{"formula": "SnAt₂", "sg": "P6₃mc", "xc": "rev-vdW-DF2", "atomic volume [A^3/atom]": 43.1}
{"formula": "Ni₄GeP", "sg": "Pnma", "xc": "DFT-r2SCAN", "atomic volume [A^3/atom]": 11.4}
{"formula": "Cs2Hg3Ti2S8", "sg": "P-1", "xc": "r²SCAN+rVV10", "atomic volume [A^3/atom]": 27.6}
{"formula": "silver indium gallium telluride Ag₃In₂GaTe₆", "sg": "C2", "xc": "DFT-PBEsol", "atomic volume [A^3/atom]": 31.9}
{"formula": "MgMnV(BO₃)₂", "sg": "Pnn2", "xc": "DFT-r2SCAN", "atomic volume [A^3/atom]": 9.8}
{"formula": "YSb₅O₁₄", "sg": "Pnma", "xc": "DFT-r2SCAN", "atomic volume [A^3/atom]": 14.8}
{"formula": "barium oxide Ba₄O₃", "sg": "P4̄3m", "case": "(111) in-plane biaxial strain of +1.2%", "xc": "DFT-PBEsol", "atomic volume [A^3/atom]": 31.0}
{"formula": "CaNb₂Ga₄ intermetallic", "sg": "I4/mmm", "xc": "DFT-r2SCAN", "atomic volume [A^3/atom]": 18.2}
{"formula": "Rh₃PbSn₂ intermetallic", "sg": "P6̄2m", "xc": "DFT-r2SCAN", "atomic volume [A^3/atom]": 19.9}
{"formula": "MgTiIrRh intermetallic", "sg": "F4̄3m", "xc": "BEEF-vdW", "atomic volume [A^3/atom]": 15.0}
{"formula": "RbBa₄P₃O", "sg": "I4/mcm", "xc": "r²SCAN+rVV10", "atomic volume [A^3/atom]": 29.6}
{"formula": "Ba3FeO5", "sg": "Pnma", "xc": "r²SCAN+U", "atomic volume [A^3/atom]": 17.6}
{"formula": "TlCuSbSe₃", "sg": "P2₁/m", "xc": "r²SCAN+rVV10", "atomic volume [A^3/atom]": 25.7}
{"formula": "Mg2Zn3STe4", "sg": "R3m", "xc": "r²SCAN-L", "atomic volume [A^3/atom]": 28.1}
{"formula": "CrRh₃Ir₂ intermetallic", "sg": "P2₁/m", "xc": "DFT-r2SCAN", "atomic volume [A^3/atom]": 13.8}
{"formula": "Y₈AsP₃Te₃", "sg": "R3̄m", "xc": "r²SCAN+rVV10", "atomic volume [A^3/atom]": 26.8}